Calculated properties

Crystal; Space group; Case; Theory; Remark; Result
Ho3CuSiS7; P63; -; r²SCAN; signs depend on the cell's orientation; "electro-optical coefficient r33 -1.31 pm/V; electro-optical coefficient r13 0.87 pm/V; electro-optical coefficient r51 0.04 pm/V; electro-optical coefficient r41 -0.01 pm/V"
triclinic BaSbH; P1; ε_biax = -1.5% in the (010) plane; r²SCAN; doubtful; average electron effective mass 0.18 m_e